Compound  Space group  Theory  Remark  Result
BiSr$_4$AsO  I4mm  r²SCAN and r²SCAN+rVV10  signs depend on the cell's orientation  electrons' part of the Pockels coefficient (r13) 0.52 pm/V; electrons' part of the Pockels coefficient (r51) 0.56 pm/V; electrons' part of the Pockels coefficient (r33) -0.85 pm/V
Cu$_2$CaSiS$_4$  I$\bar{4}$2m  r2SCAN meta-GGA  signs depend on the cell's orientation  electrons' part of the Pockels coefficient (r41) 0.57 pm/V; electrons' part of the Pockels coefficient (r63) 0.53 pm/V
YBO$_2$Te  Cmc2$_1$  r2SCAN meta-GGA  signs depend on the cell's orientation  electrons' part of the Pockels coefficient (r51) -0.26 pm/V; electrons' part of the Pockels coefficient (r13) -0.20 pm/V; electrons' part of the Pockels coefficient (r33) 0.17 pm/V; electrons' part of the Pockels coefficient (r42) -0.24 pm/V; electrons' part of the Pockels coefficient (r23) -0.30 pm/V
AsP$_2$O$_7$  P1  r2SCAN meta-GGA  signs depend on the cell's orientation  electrons' part of the Pockels coefficient (r11) 0.88 pm/V; electrons' part of the Pockels coefficient (r31) 1.84 pm/V; electrons' part of the Pockels coefficient (r53) 1.81 pm/V; electrons' part of the Pockels coefficient (r21) 0.51 pm/V; electrons' part of the Pockels coefficient (r43) 0.47 pm/V; electrons' part of the Pockels coefficient (r33) -0.28 pm/V
Zn3TeS2  Cc  r2SCAN meta-GGA  signs depend on the cell's orientation  electrons' part of the Pockels coefficient (r33) 2.20 pm/V; electrons' part of the Pockels coefficient (r11) -1.47 pm/V; electrons' part of the Pockels coefficient (r62) 1.55 pm/V; electrons' part of the Pockels coefficient (r21) 1.56 pm/V; electrons' part of the Pockels coefficient (r42) -1.11 pm/V; electrons' part of the Pockels coefficient (r51) -1.07 pm/V
NbCu$_3$Te$_2$Se$_2$  Cmm2  r²SCAN and r²SCAN+rVV10  signs depend on the cell's orientation  electrons' part of the Pockels coefficient (r51) -1.89 pm/V; electrons' part of the Pockels coefficient (r13) -1.75 pm/V; electrons' part of the Pockels coefficient (r33) 1.26 pm/V; electrons' part of the Pockels coefficient (r23) 0.86 pm/V; electrons' part of the Pockels coefficient (r42) 0.85 pm/V
luzonite-type In$_{0.25}$Ga$_{0.75}$P  -  r2SCAN meta-GGA  signs depend on the cell's orientation  electrons' part of the Pockels coefficient (r41) -2.18 pm/V
InYSeS  P$\bar{6}$m2  r²SCAN and r²SCAN+rVV10  signs depend on the cell's orientation  electrons' part of the Pockels coefficient (r22) -0.66 pm/V
Zn$_4$B$_6$O$_{13}$  I$\bar{4}$3m  r2SCAN meta-GGA  signs depend on the cell's orientation  electrons' part of the Pockels coefficient (r41) -0.35 pm/V
Zn$_4$O$_3$S  I$\bar{4}$2m  r2SCAN meta-GGA  signs depend on the cell's orientation  electrons' part of the Pockels coefficient (r63) -2.51 pm/V; electrons' part of the Pockels coefficient (r41) -2.44 pm/V
WNa$_6$P$_4$  P6$_3$mc  r2SCAN meta-GGA  signs depend on the cell's orientation  electrons' part of the Pockels coefficient (r33) -6.75 pm/V; electrons' part of the Pockels coefficient (r13) -0.45 pm/V; electrons' part of the Pockels coefficient (r51) -0.40 pm/V